C4 Ge1 Hf2 Ti1 (P3m1, No. 156) by MACE-MPA-0+D3(BJ) (machine-learned potential) (remark: doubtful: it relaxed to a cell whose proportions differ from the given one's by over 8%) → cell volume V 109.4 Å³, number of formula units Z 1, volume per atom 13.68 Å³
Co1 Ir5 (P4/mmm, No. 123) by PBEsol → cell volume V 80.72 Å³, number of atoms in the cell 6, volume per atom 13.45 Å³
ZrFeCo (Imma) by r2SCAN → cell volume V 173.2 Å³, number of formula units Z 4, volume per atom 14.43 Å³
Co2 Cu2 Mo1 Ti3 (P4mm, No. 99) by EAM (force field) → cell volume V 115.3 Å³, number of formula units Z 1
O6 Pb2 Sc1 Ta1 (P4/mmm, No. 123) by MACE-MPA-0 (machine-learned potential) → cell volume V (10 atoms) 138.5 Å³
Sn3C2Ge (Imm2) by r2SCAN → cell volume V (12 atoms) 235.6 Å³
In1 Sn1 (P3m1, No. 156) by LDA → cell volume V 101.9 Å³, number of formula units Z 2
Th3In (Pm-3n) by PBE → cell volume V 253.4 Å³, number of atoms in the cell 8, volume per atom 31.68 Å³
Cu1 La1 O1 Se1 (P4/nmm, No. 129) by r2SCAN → cell volume V 145.1 Å³, number of formula units Z 2, volume per atom 18.14 Å³
Al1 As1 P1 Tl1 (Cm, No. 8) by PBEsol → cell volume V (Z = 4) 395.6 Å³
Cr1 Ru3 (P6̄m2, No. 187) by SevenNet-l3i5 (machine-learned potential) → cell volume V 54.73 Å³, number of formula units Z 1
Rh4 Sb1 Te3 (P6̄m2, No. 187) by r2SCAN → cell volume V 158.1 Å³, number of atoms in the cell 8
Nb2 Pd3 S8 (P3̄m1, No. 164) by r²SCAN+D3(BJ) → cell volume V (Z = 1) 310.2 Å³, volume per atom 23.86 Å³
C₄H₆Cl₁₀Si₄ (P1̄, No. 2) by rVV10 → cell volume V (Z = 1) 438.0 Å³
ilmenite-type MgTiO₃ by PBE → cell volume V (hexagonal axes) 320.6 Å³, number of atoms in the cell 30, volume per atom 10.69 Å³
Al1 Pb2 (I4/mmm, No. 139) by PET-OMat-S (machine-learned potential) → cell volume V 167.4 Å³, number of formula units Z 2